hexagonal ZnIn2S4 (P-3m1, no. 164); r2SCAN+rVV10; cell volume V 323.5 Å³; number of formula units Z 2
tetragonal MgCdZnSnS4 (I-4, no. 82); DFT-PBEsol; unit cell volume 388.8 Å³; number of atoms in the cell 16
cubic Sn3Ge5 (P-43m, no. 215); DFT-PBE; cell volume 227.3 Å³; number of atoms in the cell 8; volume per atom 28.41 Å³
tetragonal HgZnGeS4 (P-42c, no. 112); hybrid DFT (HSE06); volume of the unit cell 331.2 Å³; number of atoms in the cell 14
orthorhombic Tl5AsSe4Br2 (Amm2, no. 38); r2SCAN+rVV10; cell volume 772.8 Å³; number of formula units Z 2; volume per atom 32.20 Å³
monoclinic C23H14N2 (P21, no. 4); r2SCAN+rVV10; unit cell volume 723.1 Å³; number of formula units Z 2
orthorhombic Ni4Rh3Ir4 (Immm, no. 71); DFT (r2SCAN); unit-cell volume (22 atoms) 282.3 Å³; volume per atom 12.83 Å³
tetragonal TiNF (P4/nmm, no. 129); r2SCAN+D4; conventional cell volume (Z = 2) 60.24 Å³; volume per atom 10.04 Å³